Simulation summary

When NiGe(BO3)2 in R-3 (start: r²SCAN) is calculated with G₀W₀@r2SCAN, the G0W0 quasiparticle band gap (r2SCAN starting point) is 6.11 eV, the minimum spin-conserving direct band gap (r2SCAN+G0W0) is 6.12 eV, the CBM exchange splitting ΔEex (G₀W₀/r²SCAN) is 0.07 eV and the VBM spin splitting from G0W0 with an r2SCAN starting point is 0.37 eV.